{"formula": "Tl3Eu", "sg": "Pm-3m, #221", "xc": "r²SCAN", "Eu 5d orbital occupancy per atom": 1.8, "mean energy of the filled europium 5d states measured from the Fermi level [eV]": -2.85, "Eu 4f orbital occupancy per atom": 6.8, "mean energy of the filled europium 4f states measured from the Fermi level [eV]": -0.50, "Tl 6s orbital occupancy per atom": 1.4, "mean energy of the filled thallium 6s states measured from the Fermi level [eV]": -6.19}
{"formula": "MnRhAs2", "sg": "Pmc21", "case": "(010) surface, ending in As over Mn", "xc": "r²SCAN", "electron work function [eV]": 4.89}
{"formula": "In5Y3", "sg": "Cmcm, #63", "xc": "r²SCAN", "mean Bader charge on yttrium atoms [e]": 1.52, "mean Bader charge on indium atoms [e]": -0.91}
{"formula": "N-terminated diamond(001)–HfNi2Ga interface", "xc": "r²SCAN", "γ_int [J/m2]": 2.34}
{"formula": "Rh3Sr2As4", "sg": "P4mm, #99", "xc": "r²SCAN", "Rh 4d orbital occupancy per atom": 8.4, "mean energy of the filled rhodium 4d states measured from the Fermi level [eV]": -3.02, "As 4s orbital occupancy per atom": 1.7, "mean energy of the filled arsenic 4s states measured from the Fermi level [eV]": -11.50, "As 4p orbital occupancy per atom": 3.7, "mean energy of the filled arsenic 4p states measured from the Fermi level [eV]": -3.72}
{"formula": "W4TaZr", "sg": "F-43m, #216", "xc": "r²SCAN", "interband ε2 at 3 eV": 25, "interband ε2 at 5 eV": 14}
{"formula": "HgIn8", "sg": "I4/mmm", "xc": "r²SCAN", "interband ε2 at 3 eV": 4.8, "interband ε2 at 5 eV": 1.1}
{"formula": "layered perovskite Ti3La2Na2O10", "xc": "r²SCAN", "energy above the hull (EAH) [meV atom⁻¹]": 6, "cohesive energy [eV atom⁻¹]": 6.38, "density [g/cc]": 4.94}
{"formula": "MgHg4Se4Te", "sg": "I-4m2", "case": "+3.6% biaxial strain in the (001) plane, other dimensions held", "xc": "r²SCAN", "remark": "without LO-TO splitting", "top zone-centre optical mode [cm^-1]": 248}
{"formula": "AlN(11-20)/cubic ZrO2(110), coincidence cell 3", "xc": "r2SCAN+rVV10", "interface separation energy [J/m2]": 2.00, "smallest cross-interface atomic separation [Å]": 1.76, "interface dipole Δ [eV]": 1.77}
{"formula": "NbTe2", "sg": "R3m", "xc": "r2SCAN+rVV10", "density [g/cc]": 6.98, "signed distance to the hull of all other phases (positive above) [meV atom⁻¹]": -50, "cohesive energy [eV atom⁻¹]": 4.47, "Fermi-level density of states [per eV per atom]": 0.41, "measured": "NbTe2 (hexagonal): density 7.6 g/cm³ (298 K)"}
{"formula": "MnCo3O8", "sg": "R-3m, #166", "xc": "r2SCAN+SOC", "Co orbital moment for magnetization along [0.37 0.74 1] [μ_B]": 0.013, "Mn orbital moment for magnetization along [0.37 0.74 1] [μ_B]": -0.016, "orbital moment μL of Co for spins parallel to the a axis [μ_B]": 0.059, "orbital moment μL of Mn for spins parallel to the a axis [μ_B]": -0.014}